[DFT (LDA)] Cu2InSe4Tl in I-4: energy of mixing from CuInSe2 and CuTlSe2 in the I-42d structure = 0.872 meV/atom